Compound & Symmetry & Theory & Remark & Result \\
\hline
triclinic KSb$_{2}$Se$_{4}$ & P$\bar{1}$, no. 2 & r2SCAN+rVV10 & - & valence-band hole effective mass at an angle of 20° to a 0.59 m0; hole mass 19° off the (010) normal 1.0 m0; hole eff. mass (4° from c) 1.7 m0 \\
amorphous Sn$_{0.4}$Ga$_{0.27}$In$_{0.24}$Zn$_{0.09}$O$_{1.655}$ & - & r2SCAN with HSE06's shift & a learned potential made the glass & n at 633 nm 2.048 \\
EuNb2V2 & P-3m1 & r²SCAN & the magnetic order is undecided & net magnetic moment μ 0.00 μB/atom \\
monoclinic NaCa$_{2}$Zn$_{4}$N$_{4}$F & P2$_{1}$/m, no. 11 & r²SCAN & - & mean atomic volume 12.5 Å^3/atom \\